First-principles data

1. 4H SiC(10-10) with a Sc2O2S(0001) overlayer, coincidence cell 3: r²SCAN+rVV10 work of separation 1.94 J m-2, shortest film–substrate distance 1.65 Å, interfacial dipole energy -1.11 eV
2. Pm-3m TmTl(110) on C2/m Sc2Si2O7(110): r²SCAN+rVV10 (remark: this method failed a lab check: work of separation) work of separation 1.20 J m-2
3. Ar(110) with an YPtSb(110) overlayer: r²SCAN+rVV10 work of separation 0.132 J m-2, shortest film–substrate distance 3.10 Å, interfacial dipole energy 0.673 eV
4. Ru(0001) with a Ti3Al(0001) overlayer: r²SCAN+rVV10 work of separation 5.54 J m-2, shortest film–substrate distance 2.38 Å, ΔΦ (Ti3Al relative to Ru) -0.747 eV
5. Tl(0001) coating on ZrSiO4(100): r²SCAN+rVV10 (remark: this method failed a lab check: a work of adhesion's change between two substrates) work of separation 0.49 J m-2, adhesion energy Wad (capped at twice the metal's surface energy) 0.49 J m-2, angle of contact 87 °
6. rhombohedral InSe(0001) with a BeTe(111)B overlayer: r²SCAN+rVV10 work of separation 0.43 J m-2, shortest film–substrate distance 2.28 Å, interfacial dipole energy 1.05 eV
7. Sc2S3(001) with a RuAl(110) overlayer: r²SCAN+rVV10 (remark: this method failed a lab check: work of separation) work of separation 1.73 J m-2
8. Sr2Ta2O7(010) with a cubic GaN(110) overlayer: r²SCAN+rVV10 work of separation 0.812 J m-2, shortest film–substrate distance 2.00 Å, interfacial dipole energy 0.631 eV
9. ZnSiAs2(110) with a CuInS2(110) overlayer: r²SCAN+rVV10 work of separation 1.55 J m-2, shortest cross-interface distance d_min 2.21 Å, dipole at the interface -0.07 eV
10. CdP2(100) with a Sb2S3(100) overlayer: r²SCAN+rVV10 work of separation 0.35 J m-2, shortest film–substrate distance 2.82 Å, interfacial dipole energy -0.03 eV
11. MgTa2O6(100) with an Ag2GeS3(110) overlayer: r²SCAN+rVV10 work of separation 0.746 J m-2, shortest film–substrate distance 1.82 Å, interfacial dipole energy 0.0669 eV
12. Pm-3m ScRh3(110) on R-3 CaPdF6(01-12): r²SCAN+rVV10 (remark: this method failed a lab check: work of separation) work of separation 4.62 J m-2
13. BaSb2O6(10-11) with a Mg(10-10) overlayer: r²SCAN+rVV10 (remark: this method failed a lab check: work of separation) work of separation 2.37 J m-2
14. Pd(001) coating on La2O3(0001): r²SCAN+rVV10 (remark: this method failed a lab check: a work of adhesion's change between two substrates) work of separation 1.40 J m-2, adhesion energy Wad (capped at twice the metal's surface energy) 1.40 J m-2, angle of contact 110 °
15. WC(11-20) with a V2AlC(0001) overlayer: r²SCAN+rVV10 work of separation 6.23 J m-2, shortest film–substrate distance 2.26 Å, ΔΦ (V2AlC relative to WC) 0.13 eV
16. Fm-3m Cu(111) on P63/mmc SrCuAs(0001): r²SCAN+rVV10 (remark: this method failed a lab check: work of separation) work of separation 1.17 J m-2